At the r2SCAN meta-GGA level, As4 Ca3 Ni2 (space group #12) shows a distance to the convex hull of 78 meV per atom, an atomisation energy per atom of 3.90 eV per atom, a N(E_F) of 0.40 per eV per atom, a band value of the electronic specific heat coefficient of 8.37 mJ/(mol K²) and a theoretical density of 4.91 g/cc.